DFT results

Calculations on lead selenite (P4$_1$) (temperature: 300) with Boltzmann equation in r²SCAN yield a mean relative phonon linewidth at 300 K (BTE, r2SCAN) of 8.98 %.
Calculations on Mg2ZnO3 (Immm) (temperature: 300) with Boltzmann equation in r²SCAN yield a mean relative phonon linewidth at 300 K (BTE, r2SCAN) of 1.89 % and a proportion of κ$_L$ due to wave-like phonon tunnelling at 300 K (Boltzmann equation, r2SCAN) of 3.10 %.
Calculations on ScYTe$_2$Se$_2$ (P2$_1$/c) (temperature: 300) with Boltzmann equation in r²SCAN yield a mean relative phonon linewidth at 300 K (BTE, r2SCAN) of 6.50 % and a proportion of κ$_L$ due to wave-like phonon tunnelling at 300 K (Boltzmann equation, r2SCAN) of 32.32 %.